{"compound": "Co3FeS8", "space_group": "#148", "method": "HSE06", "calculated single-spin-channel band gap [eV]": 2.89}